DFT results

Task: estimate the r2SCAN+rVV10 result for ScCr4N5 (space group I4/m).
Answer: ρ_calc 5.77 g cm⁻³ and cohesion energy 5.51 eV atom⁻¹

Task: estimate the r²SCAN result for MnRhIr2Si2 (space group #11).
Answer: ρ_calc 11.91 g cm⁻³, cohesion energy 6.09 eV atom⁻¹ and DOS at E_F 0.41 per eV per atom

Task: estimate the r²SCAN result for ThIrIn (space group Pnma).
Answer: ρ_calc 13.12 g cm⁻³, decomposition energy (negative if stable) 17 meV/atom, cohesion energy 6.01 eV atom⁻¹ and DOS at E_F 0.48 per eV per atom

Task: estimate the r2SCAN+rVV10 result for NaMnAs (space group Pnma).
Answer: ρ_calc 4.36 g cm⁻³, decomposition energy (negative if stable) 66 meV/atom and cohesion energy 3.15 eV atom⁻¹
In experiments on NaMnAs (Cu2Sb type, P4/nmm), the density is 4.09 g/cm³ (measured density).

Task: estimate the r2SCAN+rVV10 result for Mn2PN3 (space group #144).
Answer: ρ_calc 4.48 g cm⁻³ and cohesion energy 4.71 eV atom⁻¹

Q: What does rev-vdW-DF2 give for KNa2Mg2H7 (space group #139)?
A: The ρ_calc is 1.54 g cm⁻³ and the decomposition energy (negative if stable) is 15 meV/atom.

Task: estimate the r²SCAN result for Mn5Si3-type V5Si3.
Answer: ρ_calc 5.32 g cm⁻³ and cohesion energy 5.23 eV atom⁻¹
Experiment gives V5Si3 (P63/mcm) a density of 5.27 g/cm³ (hexagonal, stabilized by carbon, boron or nitrogen).

Task: estimate the PBEsol result for V4FeGe3 (space group P-31m).
Answer: ρ_calc 7.51 g cm⁻³ and DOS at E_F 0.63 per eV per atom

Q: What does r2SCAN+rVV10 give for Na2LiAlF6 (space group #62)?
A: The ρ_calc is 2.85 g cm⁻³ and the cohesion energy is 4.71 eV atom⁻¹.

Q: What does r²SCAN give for NaLiMnO3 (space group #12)?
A: The ρ_calc is 3.97 g cm⁻³ and the cohesion energy is 4.52 eV atom⁻¹.

Task: estimate the r²SCAN result for EuTa3N5 (space group Cmcm).
Answer: ρ_calc 11.86 g cm⁻³, cohesion energy 6.91 eV atom⁻¹ and DOS at E_F 0.33 per eV per atom

Q: What does r²SCAN give for NaMgSeCl (space group #26)?
A: The ρ_calc is 2.43 g cm⁻³, the decomposition energy (negative if stable) is 73 meV/atom and the cohesion energy is 3.37 eV atom⁻¹.